Simulation summary

Within r²SCAN+rVV10, hexagonal Ti(0001) on a tetragonal TaBO4(110) substrate is found to have a shortest nearest-neighbour distance across the interface of 1.96 angstrom and an interfacial dipole shift of -0.238 eV. Within r²SCAN+rVV10, orthorhombic AuSn4(010) on a tetragonal TeO2(101) substrate is found to have a shortest nearest-neighbour distance across the interface of 2.14 angstrom and an interfacial dipole shift of 0.20 eV. Pnma PtSi(100) on I4/mmm Ba2ZrS4(001), fit 2 was studied in r²SCAN+rVV10, where its shortest nearest-neighbour distance across the interface equals 2.16 angstrom and its interfacial dipole shift equals 2.02 eV. Within r²SCAN+rVV10, hexagonal WN(10-10) on a tetragonal Cu2CdGeTe4(001) substrate is found to have a shortest nearest-neighbour distance across the interface of 1.96 angstrom and an interfacial dipole shift of 0.26 eV. cubic KMgF3(100) on a cubic CoAl2O4(100) substrate was studied in r²SCAN+rVV10, where its shortest nearest-neighbour distance across the interface equals 1.81 angstrom and its interfacial dipole shift equals -2.80 eV. Within r²SCAN+rVV10, orthorhombic ZrSi2(010) on a cubic RbGeI3(100) substrate is found to have a shortest nearest-neighbour distance across the interface of 2.38 angstrom and an interfacial dipole shift of -2.16 eV. Within r²SCAN+rVV10, Im-3m Nb(111) on Immm RbO(011) is found to have a shortest nearest-neighbour distance across the interface of 1.80 angstrom and an interfacial dipole shift of 2.12 eV. monoclinic Ni3Sn4(100) on a tetragonal CaMoO4(101) substrate was studied in r²SCAN+rVV10, where its shortest nearest-neighbour distance across the interface equals 1.88 angstrom. rhombohedral BiFeO3(11-20) on a cubic Cu3NbS4(110) substrate was studied in r²SCAN+rVV10, where its shortest nearest-neighbour distance across the interface equals 1.93 angstrom. cubic GaP(100) on a cubic CuCl(100) substrate, lattice match 2 was studied in r²SCAN+rVV10, where its smallest atom-to-atom distance between the two slabs equals 2.16 angstrom. Within r²SCAN+rVV10, cubic ZrN(100) on an orthorhombic As2SO6(001) substrate is found to have a shortest nearest-neighbour distance across the interface of 2.07 angstrom and an interfacial dipole shift of -1.77 eV. Within r²SCAN+rVV10, tetragonal Mo2N(100) on a cubic TlCl(110) substrate is found to have a shortest nearest-neighbour distance across the interface of 2.53 angstrom. rhombohedral NiS(02-21) on a monoclinic XeF3(10-1) substrate was studied in r²SCAN+rVV10, where its shortest nearest-neighbour distance across the interface equals 1.77 angstrom and its interfacial dipole shift equals -0.805 eV. Within r²SCAN+rVV10, tetragonal Pt2Si(100) on a tetragonal InGaAs2(100) [zincblende (110)] substrate is found to have a shortest nearest-neighbour distance across the interface of 2.44 angstrom and an interfacial dipole shift of 1.00 eV. Within r²SCAN+rVV10, tetragonal Ba2SnO4(001) on a cubic Ge(100) substrate is found to have a shortest nearest-neighbour distance across the interface of 2.06 angstrom and an interfacial dipole shift of -3.99 eV. hexagonal Ti2AlN(0001) on a hexagonal BeO(10-10) substrate was studied in r²SCAN+rVV10, where its shortest nearest-neighbour distance across the interface equals 2.13 angstrom and its interfacial dipole shift equals 1.54 eV.